Formula  Space group  System  Theory  Remark  Result
Rb2MgPa2Te6  C2/m  -  r2SCAN+rVV10  -  effective mass of electrons along the crystallographic b axis 2.9 m_e; m_e*[100] 2.9 m_e; electron effective mass perpendicular to the ab plane 33 m_e
CaGaPdSr  No. 5  germanium atom occupying a gallium lattice site (Ge_{Ga}), 1 of 7 replaced  DFT-PBEsol  -  DOS near E_F (about ±0.4 eV) 0.631 states/eV per atom
BaCaGe₂Zn₂  No. 164  -  DFT (r2SCAN)  -  atomic volume 24.4 A^3/atom
SrSi₆N₈(010)/InBO₃(10-14) stack  -  -  r2SCAN+rVV10 with HSE06 band edges  -  valence band offset of SrSi₆N₈ with respect to InBO₃ 1.84 eV; conduction band offset of SrSi₆N₈ with respect to InBO₃ 1.52 eV
Al₂PtSrZn  No. 107  -  HSEsol  -  atomic volume 20.1 A^3/atom
BiHo₂Rb₃S₆  No. 12  -  r2SCAN+rVV10  -  occupation n_3p per S atom 4.9; DOS-weighted average of E − E_VBM over occupied S 3p states -1.57 eV
LaOS(110)/La₂O₂Se(0001) stack  -  -  r2SCAN+rVV10 with HSE06 band edges  -  valence band offset of LaOS with respect to La₂O₂Se 0.54 eV; conduction band offset of LaOS with respect to La₂O₂Se -0.21 eV
Cl₄Pb  No. 121  pressurized to 4.5 GPa  HSE06+D3  without LO-TO splitting  highest phonon wavenumber at q = 0 (without LO–TO splitting) 363 cm⁻¹